HSE gives Ga$_3$PdSr (I4mm, No. 107) an average volume per atom of 21 Å3/atom.